- cubic RuRhInSn (space group F-43m, #216): rev-vdW-DF2 softest optical mode frequency at q = 0 (negative if unstable) 144.4 cm⁻¹
- ZrCuSiP (space group P4/nmm): r2SCAN with spin–orbit coupling (remark: The undoped crystal's own electrons and holes change the coefficient by 10 μV/K or more up to 10²¹ per cm³ at 300 K, up to 10²¹ at 600 K and up to 10²¹ at 900 K, and the second set's often at heavier doping and lower temperature too. Those values, of which some even have their sign reversed, hang on the overlap, and on giving electrons and holes the same relaxation time. r2SCAN can close a real gap. HSE06 gives these bands no gap) intrinsic σ/τ at 300 K 220 ×10¹⁸ per Ω m s, intrinsic σ/τ at 600 K 210 ×10¹⁸ per Ω m s, intrinsic σ/τ at 900 K 210 ×10¹⁸ per Ω m s